Simulation summary

Calculations on hexagonal intermetallic Li4PdPt [P6/mmm, No. 191] with optB86b-vdW yield a unit cell volume (6 atoms) of 81.48 Å³. Calculations on CaSn2ZnO4 [I4mm] with PBE+D3(BJ) yield a unit cell volume (Z = 2) of 281.8 Å³. With r²SCAN, we obtain for orthorhombic Sc3AsS [Pnma, No. 62] a unit cell volume of 383.6 Å³, a number of formula units Z of 4 and a volume per atom of 19.18 Å³. Calculations on monoclinic KTlCu2Br2Cl2 [C2, No. 5] with HSE yield a cell volume V (Z = 2) of 505.4 Å³ and a volume per atom of 31.59 Å³.